First-principles data

compound	symmetry	case	functional	remark	substitution energy E_sub [eV]
monoclinic CaV2O6	C2/m, monoclinic	In-for-vanadium substitution, 1 out of 6	DFT-LDA	doubtful: it includes the strain energy of another functional's geometry	9.06
monoclinic WPO5	C2/c, monoclinic	Sb-for-P substitution, 1 out of 4	OFR2	doubtful: it includes the strain energy of another functional's geometry	2.38
Sc10Ge4N3	I4/mmm	C substituting for N (site 1 of 2), 1 in 6	SevenNet-l3i5 (machine-learned potential)	-	2.62
tetragonal La2Ir3PdAl4	P-4m2, tetragonal	Au-for-Pd substitution, 1 out of 4	r2SCAN meta-GGA	-	0.68
tetragonal SrY2Sn9	P4/mmm, tetragonal	Hf-for-Y substitution, 1 out of 4	HSE06 hybrid DFT	doubtful: it includes the strain energy of another functional's geometry	2.06
CaY2ZrAs4	P2/m	Na substituting for Ca, 1 in 4	r2SCAN meta-GGA	-	2.56
chalcopyrite AgInS2	-	Rh-for-Ag substitution, 1 out of 8	r2SCAN meta-GGA	-	1.43
monoclinic AgNCO	P21/m, monoclinic	Sn-for-N substitution, 1 out of 8	PET-OMat-S+D3(BJ) (machine-learned potential)	-	2.57
AgAsS	Pnma	Se substituting for As, 1 in 8	PET-OMat-S (machine-learned potential)	-	0.57
orthorhombic ScAg2ZnF7	Imm2, orthorhombic	In-for-Zn substitution, 1 out of 4	DFT-LDA	doubtful: it includes the strain energy of another functional's geometry	-0.10
tetragonal Ta4CuTe4Se4	I-4m2, tetragonal	W-for-Ta substitution, 1 out of 8	optPBE-vdW	-	0.71
tetragonal Mg3Cd3Zn2Se8	P-4, tetragonal	Hg-for-Cd substitution (site 2 of 2), 1 out of 6	r²SCAN+rVV10	-	1.02